DFT results

Q: What does r²SCAN+D3(BJ) give for monoclinic Al2GaP3 (Cc, #9)?
A: The unit cell volume (Z = 4) is 487.7 Å³ and the volume per atom is 20.32 Å³.

Task: estimate the PBEsol result for β-GaAlO3.
Answer: unit cell volume 202.0 Å³, number of atoms in the cell 20 and volume per atom 10.10 Å³

Task: estimate the r2SCAN result for Lu5(BO3)3(CO3)3 (P3).
Answer: unit cell volume (58 atoms) 727.3 Å³ and volume per atom 12.54 Å³

Q: What does r²SCAN+rVV10 give for rhombohedral Ag2SiTeO6 (R3, #146)?
A: The unit cell volume (hexagonal axes, Z = 3) is 363.3 Å³.

Q: What does rVV10 give for Al3S4 (C2/m)?
A: The unit cell volume (14 atoms) is 255.3 Å³.

Task: estimate the r2SCAN result for tetragonal NpMnCoP2 (I-4m2, #119).
Answer: unit cell volume (10 atoms) 146.6 Å³

Task: estimate the r2SCAN result for tetragonal La8Ag6CuAu (I4/mmm, #139).
Answer: unit cell volume 870.5 Å³, number of formula units Z 2 and volume per atom 27.20 Å³

Q: What does r²SCAN+rVV10 give for tetragonal ZnBe3Te4 (I-42m, #121)?
A: The unit cell volume is 379.7 Å³ and the number of formula units Z is 2.

Task: estimate the PBE result for hexagonal YbAuGe (P63/mmc, #194).
Answer: unit cell volume 129.2 Å³, number of formula units Z 2 and volume per atom 21.53 Å³

Q: What does r2SCAN give for monoclinic Fe4Pd3Ni (C2/m, #12)?
A: The unit cell volume (16 atoms) is 210.0 Å³ and the volume per atom is 13.12 Å³.

Task: estimate the PBE result for cubic Y3Al (Pm-3m, #221).
Answer: unit cell volume 109.3 Å³ and number of atoms in the cell 4

Task: estimate the r2SCAN result for tetragonal Ti2TaNb5 (P42/mmc, #131).
Answer: unit cell volume 283.5 Å³ and number of formula units Z 2

Task: estimate the r²SCAN+rVV10 result for monoclinic Cd3O2Cl2 (P21/c, #14).
Answer: unit cell volume (14 atoms) 271.6 Å³

Task: estimate the r2SCAN result for VMn2FeP4 (Cc).
Answer: unit cell volume (32 atoms) 397.8 Å³

Q: What does vdW-DF-cx give for cotunnite-type SnCl2 (Pnma)?
A: The unit cell volume (12 atoms) is 304.6 Å³ and the volume per atom is 25.38 Å³.

Task: estimate the r2SCAN result for orthorhombic Al4CON2 (Pmn21, #31).
Answer: unit cell volume (16 atoms) 172.2 Å³

Task: estimate the HSEsol result for BiWSbO6 (C2).
Answer: unit cell volume (36 atoms) 490.3 Å³ and volume per atom 13.62 Å³

Q: What does HSE06+D3 give for LaFI2 (P63/mmc)?
A: The unit cell volume (Z = 2) is 255.5 Å³.

Q: What does r2SCAN give for tetragonal Mn4AlSnGe (P4/nmm, #129)?
A: The unit cell volume (14 atoms) is 219.9 Å³.

Task: estimate the PBEsol result for Co2PtNiAlSi (I212121).
Answer: unit cell volume (Z = 4) 317.9 Å³ and volume per atom 13.25 Å³

Q: What does r²SCAN+D4 give for tetragonal P4N4Cl8 (I-42m, #121)?
A: The unit cell volume is 814.7 Å³ and the number of formula units Z is 2.

Q: What does PBE give for hexagonal Hf2ZnB2 (P-6m2, #187)?
A: The unit cell volume (Z = 1) is 69.85 Å³.

Q: What does PBE+D3(BJ) give for orthorhombic ordered TiCl1.5I1.5 (Amm2, #38)?
A: The unit cell volume is 472.4 Å³, the number of atoms in the cell is 16 and the volume per atom is 29.53 Å³.

Task: estimate the r2SCAN result for hexagonal ZrV2 (P6/mmm, #191).
Answer: unit cell volume (Z = 1) 50.44 Å³ and volume per atom 16.81 Å³